Calculated properties

Mg9Si5 [P63/m], holes
functional: r2SCAN with spin–orbit coupling
remark: The undoped crystal's own electrons and holes change the coefficient by 10 μV/K or more up to 10¹⁹ per cm³ at 300 K, up to 10¹⁹ at 600 K and up to 10²⁰ at 900 K, and the second set's often at heavier doping and lower temperature too. Those values, of which some even have their sign reversed, hang on the gap, and on giving electrons and holes the same relaxation time. r2SCAN usually makes a gap too narrow. HSE06 gives these bands a gap of 0.17 eV
maximum S²σ/τ at 300 K for abs(S) ≥ 100 μV/K: 4.9 ×10¹⁰ W/(m K² s)
maximum S²σ/τ at 600 K for abs(S) ≥ 100 μV/K: 41 ×10¹⁰ W/(m K² s)

Ca5In6Al9 [R-3m]
functional: DFT-r2SCAN
median-to-maximum ratio of the plasma frequencies along the three principal axes: 0.99
solar absorptivity of a planar surface: 21 %
luminous transmittance in daylight (10 nm film): 16 %
quasi-static Q_LSPR (−ε_1/ε_2) at 532 nm: 1.66
532 nm reflectivity: 82 %
ΔR between polarizations at 532 nm: 1 points

Co2Ge [P4/nmm, No. 129]
functional: r2SCAN with spin–orbit coupling
total spin magnetisation (μ₀M_spin): 0.77 T

Ca2ZnTe2S [Immm, No. 71]
functional: DFT-PBEsol
enthalpy of formation: -1.24 eV/atom

BaAu2GaGe [P4/nmm]
functional: DFT-r2SCAN
Ba-5d N(E_F) per eV per Ba atom: 0.54
Au-5d N(E_F) per eV per Au atom: 0.12
Ga-4s N(E_F) per eV per Ga atom: 0.056
Ga-4p N(E_F) per eV per Ga atom: 0.54
Ge-4s N(E_F) per eV per Ge atom: 0.036
Ge-4p N(E_F) per eV per Ge atom: 0.63

GeO2(101) (P42/mnm)/ZnCN2(100) (I-42d) interface
functional: r2SCAN+rVV10
work of interfacial separation: 0.741 J/m^2
minimum interfacial distance: 1.94 angstrom
interface dipole (ID): 0.531 eV

C6H15BrN3NaO3 [P31c, No. 159]
functional: r2SCAN+rVV10
Na-projected mean phonon frequency: 188 cm-1
C-projected mean phonon frequency: 913 cm-1
O-projected mean phonon frequency: 474 cm-1
N-projected mean phonon frequency: 616 cm-1
H-projected mean phonon frequency: 1734 cm-1
Br-projected mean phonon frequency: 85 cm-1

RbUOsO6 [Imma, No. 74]
functional: DFT-r2SCAN
average on-site plus induced spin moment μ_s per Os: 2.26 μB